{"formula": "Sc7C5", "sg": "C2/m", "xc": "r2SCAN", "permittivity at 633 nm (ε1)": 11, "permittivity at 633 nm (ε2)": 11}
{"formula": "EuGaAl3", "sg": "I4mm", "xc": "r2SCAN", "permittivity at 633 nm (ε1)": 7.1, "permittivity at 633 nm (ε2)": 24}
{"formula": "Hf7Sb2As2", "sg": "Imm2", "xc": "r2SCAN", "permittivity at 633 nm (ε1)": 3.3, "permittivity at 633 nm (ε2)": 20}
{"formula": "Mg6GaSn", "sg": "Amm2", "xc": "r2SCAN", "permittivity at 633 nm (ε1)": -33, "permittivity at 633 nm (ε2)": 22}